Simulation summary

Task: estimate the DFT (r2SCAN) result for Pt2ZrAl in P63/mmc.
Answer: unit cell volume (Z = 2) 137.3 Å³ and volume per atom 17.16 Å³

Task: estimate the DFT (r2SCAN) result for Fe2Ni2Ir in P4/nmm, tetragonal.
Answer: unit-cell volume (Z = 4) 241.2 Å³ and volume per atom 12.06 Å³